DFT results

Within DFT (r2SCAN), palladium phosphide (PdP3) in Im-3, No. 204 is found to have a cell volume V (Z = 8) of 547.5 Å³.